Calculated properties

Task: estimate the r2SCAN result for VAg3SSe3 [R3m, No. 160].
Answer: unit cell volume (hexagonal axes) 684.2 Å³, number of atoms in the cell 24 and volume per atom 28.51 Å³

Task: estimate the r2SCAN result for TiSnO4 [Pca21].
Answer: cell volume (Z = 4) 280.6 Å³

Task: estimate the r2SCAN result for La2ZnSb4 [P-4m2].
Answer: volume of the unit cell (Z = 1) 202.4 Å³

Task: estimate the r2SCAN result for NbVGaC [P63mc].
Answer: volume of the unit cell (Z = 2) 105.3 Å³

Q: What does PBE give for InCd [P-6m2, No. 187]?
A: The cell volume is 51.30 Å³ and the number of formula units Z is 1.

Task: estimate the PET-MAD-S 1.6 (machine-learned potential) result for SnGeTe2 [C2/m].
Answer: cell volume 715.2 Å³, number of formula units Z 6 and volume per atom 29.80 Å³

Task: estimate the r2SCAN+rVV10 result for PdPbAg2Cl8 [P2/m, No. 10].
Answer: unit-cell volume (12 atoms) 293.5 Å³

Q: What does r2SCAN give for AlNaO2 [Pbca, No. 61]?
A: The cell volume (64 atoms) is 765.4 Å³.

Task: estimate the SevenNet-l3i5+D3(BJ) (machine-learned potential) result for CaBaAsF [P4/nmm, No. 129].
Answer: unit cell volume (8 atoms) 215.0 Å³ and volume per atom 26.88 Å³

Task: estimate the HSEsol result for Cu4Hg8Ga3RhS16 [C2].
Answer: unit cell volume 1362 Å³ and number of atoms in the cell 64

Task: estimate the r2SCAN+SOC result for Al4BNP4 [R3m].
Answer: unit cell volume (hexagonal axes) 497.1 Å³ and number of atoms in the cell 30

Q: What does HSE06 give for GaZn2NaTe4 [I-42m, No. 121]?
A: The unit cell volume (16 atoms) is 504.3 Å³ and the volume per atom is 31.52 Å³.

Task: estimate the HSE06 result for PdZrSrBaO6 [F-43m, No. 216].
Answer: unit-cell volume (40 atoms) 528.2 Å³ and volume per atom 13.21 Å³

Q: What does rVV10 give for TeBr3 [Cm, No. 8]?
A: The unit-cell volume (Z = 4) is 542.4 Å³.

Task: estimate the LAK result for Ir4ZrMg3 [P4/mmm, No. 123].
Answer: volume of the conventional unit cell (8 atoms) 126.5 Å³

Q: What does r2SCAN+rVV10 give for TaLi3Se4 [I-43m, No. 217]?
A: The unit cell volume is 1254 Å³ and the number of formula units Z is 8.